DFT results

LaO4Ta (#88), start: HSE06 / G0W0 from HSE06 / least direct gap by G0W0 from HSE06: 7.47 eV / excess of the least direct gap over the band gap by G0W0 from HSE06: 0.01 eV